crystal; symmetry; method; remark; magnetic moment [μB per formula unit]
CaMnPH; P63mc, hexagonal; WC; not the ground state; 3.68
SrSiP2; I4/mcm, tetragonal; HSE06+D3; -; 0.00
ZnAl2TiN4; R3m; HSE06 hybrid DFT; -; 0.00
TiRu3B2; Pm, monoclinic; r2SCAN meta-GGA; the magnetic order is undecided; 0.33
LiMg2Ag; Fm-3m, cubic; DFT (PBE); -; 0.00
CaUPd6; P4/mmm; r2SCAN meta-GGA; -; 0.00
WFe2ScN; P4/mmm, tetragonal; DFT (PBEsol); -; 0.00
Ba4AcIr3O12; C2/m; r2SCAN meta-GGA; -; 0.00
Ti2VSn; P42/mmc, tetragonal; TM; -; 0.03
LiMgAlP2; P-4m2, tetragonal; r2SCAN meta-GGA; -; 0.00
copper(II) metasilicate; R-3, rhombohedral; PBEsol+SOC; other calculations of this phase find no net moment; 1.00
CrAg8; I4/mmm, tetragonal; DFT (PBEsol); -; 4.36